Calculated properties

tantalum niobium nitride (TaNbN) (P4/nmm)
functional: DFT-PBEsol
lattice constant a: 3.121 Å
lattice constant c: 7.914 Å
density: 12.40 g/cm³
mean distance to the nearest neighbour: 2.200 Å